* BCa₃O₃Sb (P6₃/mmc, hexagonal), temperature: 300: hybrid DFT (HSE06) lattice thermal conductivity (LTC) along the highest-LTC direction, HSE06-BTE, 300 K 2.47 W/(m·K), average lattice thermal conductivity without isotope scattering at 300 K from the Boltzmann transport equation using HSE06 2.26 W/(m·K), relative contribution of four-phonon processes to the scattering of heat-carrying modes at 300 K, from the Boltzmann transport equation with HSE06 15.9 %, cutoff MFP giving half of the total lattice thermal conductivity at 300 K by the BTE with the HSE06 hybrid functional 18.0 nm, κph(300 K) along a from HSE06 Boltzmann transport calculations 2.11 W/(m·K), bb component of the lattice thermal conductivity tensor at 300 K (BTE with HSE06 force constants) 2.11 W/(m·K)
* Be₂Te₃Zn (Cc, monoclinic): hybrid DFT (HSE06) lattice thermal conductivity (LTC) along the highest-LTC direction, HSE06-BTE, 300 K 18.97 W/(m·K)